- ferroelectric orthorhombic hafnium dioxide: DFT-r2SCAN lowest optical phonon at the zone centre (negative if imaginary) 122.0 cm⁻¹, mean lattice thermal conductivity at 300 K 11.26 W/(m K), mean lattice thermal conductivity at 300 K with a single isotope of each element 11.30 W/(m K) [measured: HfO2 (phase not stated): thermal conductivity = 1.67 W/(m K) (311 K)]
- LiAcBi (#187): r2SCAN+rVV10 spin polarisation of the current, negative for the minority spin 19 %, root-mean-square Fermi velocity 4.60 10⁵ m/s, lowest plasma frequency of any direction 1.67 eV, resistivity times mean free path 80.7 10⁻¹⁶ Ω m², resistivity times mean free path, along the best axis 68.5 10⁻¹⁶ Ω m², resistivity times mean free path, along the worst axis 88.6 10⁻¹⁶ Ω m²
- a-Co–Ta–Cu (73 at.% Co, 17 at.% Ta and 10 at.% Cu): DFT-r2SCAN (remark: a learned potential made the glass; some cells are partly ordered; this method failed its lab check) vibrational thermal conductivity at 300 K 0.70 W/(m K)
- Ca₃YGe₂SbTeO₁₄ (#53): DFT-HSE06 formation energy -2.27 eV/atom
- TiZrZn₂ (#225): revTPSS volume 16.1 Å³/atom
- zirconium monohydride/silicon(110) Schottky contact: r2SCAN with HSE06 band edges (remark: this method failed its lab check) electron barrier 0.37 eV, hole barrier 0.75 eV
- YSi on ZnSe(001): DFT-r2SCAN interface energy -1.14 J/m²
- FeB-type titanium monosilicide: r2SCAN-L density of states within about 0.2 eV of the Fermi level 0.302 states/eV per atom
- Ba₆PdCu (#163), (0001) slab, terminated by a half layer of Cu, with 3 Ba beneath: DFT-r2SCAN surface energy 0.40 J/m2
- KLaPdO₃ (#12), hole carriers: r2SCAN with spin–orbit coupling (remark: The undoped crystal's own electrons and holes change the coefficient by 10 μV/K or more up to 10¹⁹ per cm³ at 600 K and up to 10²⁰ at 900 K, and the second set's often at heavier doping and lower temperature too. Those values, of which some even have their sign reversed, hang on the gap, and on giving electrons and holes the same relaxation time. r2SCAN usually makes a gap too narrow. HSE06 gives these bands a gap of 2.19 eV) Seebeck coefficient at 600 K (doping 1e+18 per cm³) -86 μV/K, Seebeck coefficient at 600 K (doping 1e+19 per cm³) 549 μV/K, Seebeck coefficient at 600 K (doping 1e+20 per cm³) 379 μV/K, Seebeck coefficient at 600 K (doping 1e+21 per cm³) 184 μV/K
- Sr4AgAuO6 (Cmcm), at 20 GPa: DFT-PBEsol hole mass (harmonic mean over directions) 0.602 m_e
- La2IrPt3Al4 (P-4m2): DFT-r2SCAN shear modulus 38.1 GPa, Young's modulus 104 GPa, Poisson ratio 0.37, density 10 g/cm³, hydrostatic bulk modulus 130 GPa, universal anisotropy index 0.43
- Si₂BAs (#122), (001) slab, terminated by 2 Si, with BAs beneath and, on the other side, BAs-terminated, with 2 Si beneath: DFT-r2SCAN mean surface energy 1.64 J/m², mean tensile surface stress averaged over directions 1.5 N/m
- Zr₂AuGa₃ (#166), (112̄0) biaxial strain, ε = +1.2%: DFT-HSE06 calculated band gap 0.00 eV
- LaAu7O12 (Im-3), on the lattice of LaCu7O12: mBEEF density of states within about 0.4 eV of the Fermi level 0.218 states/eV per atom
- Pr₃Re₂N₆ (#139): r2SCAN with the coupling to phonons Sommerfeld coefficient γ in r2SCAN 22.61 mJ/(mol K²)